Simulation summary

Compound & Space group & Case & Theory & Remark & Result \\
\hline
MgAgAs-type PdYbSb & - & - & r2SCAN & - & interband ε2 (0.5 eV) 20; interband ε2 (0.75 eV) 7.8; interband ε2 (1 eV) 5.3; interband ε2 (1.25 eV) 3.1; interband ε2 (1.5 eV) 1.4; interband ε2 (2 eV) 4.2 \\
Cs2S3 & Cmc21 & - & r²SCAN and r²SCAN+rVV10 & - & static dielectric constant 6.9 \\
HgBeTe2 & Cm & - & r²SCAN+rVV10 and r²SCAN & - & elastic constant (C44) 28.5 GPa; elastic constant (C55) 24.3 GPa; elastic constant (C66) 17.8 GPa; elastic constant (C15) 1.4 GPa; elastic constant (C25) 5.0 GPa; elastic constant (C35) -8.3 GPa \\
In$_4$P$_2$BiSb & Pmm2 & -1.5% uniaxial strain along [100] & AM05 & - & calculated band gap 0.00 eV \\
Y2V2Si2C & C2/m & - & r2SCAN & - & elastic constant (C11) 234 GPa; elastic constant (C12) 84.3 GPa; elastic constant (C13) 55.2 GPa; elastic constant (C22) 182 GPa; elastic constant (C23) 83.7 GPa; elastic constant (C33) 234 GPa \\
Cs2KCrF6 & Fm-3m & - & r²SCAN+SOC & - & orbital moments (spins along a, Cr) -0.025 μB \\
Al$_3$Ni$_3$RuTi & Amm2 & - & r2SCAN & - & lattice constant a 4.152 Å; lattice constant b 8.418 Å; lattice constant c 5.750 Å; density 6.708 g/cm³; mean distance to the nearest neighbour 2.514 Å; shortest distance from Ti to its first shell of neighbours 2.527 Å \\
InCu$_3$ & I4/mmm & - & r²SCAN+rVV10 & - & formation energy 0.01 eV/atom \\
AuBa$_2$Se & Pmmn & - & r²SCAN+rVV10 & - & highest phonon frequency 128 cm-1; mean phonon frequency 79 cm-1; Debye temperature of the mean phonon frequency 152 K; widest phonon gap 0 cm-1; zero point energy 14.8 meV/atom; isochoric specific heat at 298 K 0.179 J/(g K) \\
SnCsI$_3$ & Pnma & - & PBEsol & it relaxed far from the starting structure & calculated band gap 0.56 eV \\
C19H14F2O5 & P-1 & - & r²SCAN+rVV10 & - & formation energy -0.31 eV/atom \\
InGa2N3 & Cmc21 & - & HSE06 & - & calculated band gap 2.16 eV \\
Pd$_2$SrP$_2$ & P4/mmm & - & r2SCAN & - & states at the Fermi level 0.33 per eV per atom \\
monoclinic HfO$_2$ & - & $\mathrm{Al_{Hf}}$-$\mathrm{Ba_{Hf}}$ & r2SCAN & the host may rearrange around Al_Hf–Ba_Hf(-1) & transition level above valence band (-1/-3) 1.51 eV \\
alpha-ZrF$_4$ & - & - & r2SCAN & - & static dielectric constant 11.0 \\
Cu$_2$Mg$_2$Ba$_3$Sb$_4$ & P$\bar{3}$m1 & - & r²SCAN+rVV10 and r²SCAN & - & strongest Raman line 69 cm-1; strongest Raman line percent of area 22; strongest Raman line efficiency 650 ×10⁻⁹ per cm per sr; total Raman efficiency 3000 ×10⁻⁹ per cm per sr; mean electronic permittivity 10.97 \\